First-principles data

Formula & Method & Static dielectric constant ε$_0$ \\
\hline
double perovskite Gd$_2$ZnTiO$_6$ & r2SCAN and HSE06 & 31.3 \\